CdBe2Se3 [Fdd2], interstitial Se
functional: r2SCAN with HSE06 band edges
E(+/2+) - E_VBM: 0.30 eV
E_CBM - E(+/2+): 3.04 eV
E(0/+) - E_VBM: 0.58 eV
E_CBM - E(0/+): 2.76 eV
E(2-/0) - E_VBM: 2.46 eV
E_CBM - E(2-/0): 0.88 eV

orthorhombic AlSb3Sr3 [Cmce], interstitial H atom
functional: r2SCAN+rVV10 with HSE06 band edges
E(-/+) - E_VBM: 0.66 eV
E_CBM - E(-/+): 0.36 eV

orthorhombic Sc2Se2Te [Immm], Te vacancy
functional: DFT-HSE06
remark: further charges may be stable
E(+/2+) - E_VBM: 1.27 eV
E_CBM - E(+/2+): 0.07 eV
E(0/+) - E_VBM: 1.32 eV
E_CBM - E(0/+): 0.02 eV

orthorhombic GaLaOS2 [Pbcm], substitutional F impurity at the S site, 4d site at (0.34, 0.51, 0.25)
functional: DFT-HSE06
E(-/+) - E_VBM: 2.24 eV
E_CBM - E(-/+): 0.80 eV

monoclinic S3Ti [P21/m], substitutional As impurity at the S site, 2e site (0.03, 0.25, 0.82)
functional: r2SCAN+rVV10 with HSE06 band edges
remark: further charges may be stable
E(+/3+) - E_VBM: 0.11 eV
E_CBM - E(+/3+): 0.98 eV
E(0/+) - E_VBM: 0.25 eV
E_CBM - E(0/+): 0.84 eV
E(-/0) - E_VBM: 0.61 eV
E_CBM - E(-/0): 0.48 eV

Aurivillius-phase Bi2CaO9Ta2 [Cmc21], Bi vacancy
functional: r2SCAN with HSE06 band edges
remark: further charges may be stable
E(2+/3+) - E_VBM: 0.69 eV
E_CBM - E(2+/3+): 3.56 eV
E(+/2+) - E_VBM: 1.11 eV
E_CBM - E(+/2+): 3.14 eV
E(3-/+) - E_VBM: 1.44 eV
E_CBM - E(3-/+): 2.81 eV

a-Al0.4286O0.4286N0.1429, substitutional F impurity at the O site, site-averaged
functional: DFT-HSE06
remark: this method failed its lab check in oxides; a learned potential made the glass
E(-/0) - E_VBM: 3.41 eV
E_CBM - E(-/0): 1.16 eV

beta-NaFeO2-type MgN2Si, N self-interstitial
functional: DFT-HSE06
E(+/2+) - E_VBM: 0.69 eV
E_CBM - E(+/2+): 4.84 eV
E(0/+) - E_VBM: 1.52 eV
E_CBM - E(0/+): 4.01 eV
E(-/0) - E_VBM: 2.44 eV
E_CBM - E(-/0): 3.09 eV